Simulation summary

PET-OMat-S (machine-learned potential) predicts that CuCo [P-3m1] has a volume of the conventional unit cell (4 atoms) of 45.29 Å³.
r²SCAN predicts that CdInSbSe [R3m] has a unit cell volume (hexagonal axes) of 386.7 Å³, a number of formula units Z of 3 and a volume per atom of 32.23 Å³.
PET-OMAD-S+D3(BJ) (machine-learned potential) gives auric chloride (AuCl3) [P2_1/c] a conventional cell volume (Z = 4) of 380.0 Å³.
PET-OMAD-S (machine-learned potential) predicts that HfZr3N [Pm-3m] has a unit-cell volume of 91.07 Å³ and a number of formula units Z of 1.
PET-OMat-S (machine-learned potential) predicts that Fe2CoPt2Ni3 [Pmm2] has a unit-cell volume of 99.08 Å³ and a number of atoms in the cell of 8.
PBE+U predicts that Sc2TiSiO7 [Cm] has a unit cell volume (22 atoms) of 277.1 Å³.
PBE gives NdFe2Sb2 [I4/mmm] a unit cell volume of 216.5 Å³ and a number of formula units Z of 2.
AM05 gives HgZn2O3 [Cm] a volume of the conventional unit cell (24 atoms) of 324.4 Å³.
r²SCAN predicts that Bi4Ir6O19 [I23] has a cell volume of 727.9 Å³ and a number of formula units Z of 2.
r²SCAN gives Fe5Ni3 [P4/mmm] a conventional cell volume of 90.80 Å³, a number of atoms in the cell of 8 and a volume per atom of 11.35 Å³.
r²SCAN predicts that AgIn [P-3m1] has a volume of the conventional unit cell of 84.78 Å³, a number of formula units Z of 2 and a volume per atom of 21.20 Å³.
PBE gives NbTiGe2 [Pmmm] a volume of the conventional unit cell of 66.53 Å³ and a number of atoms in the cell of 4.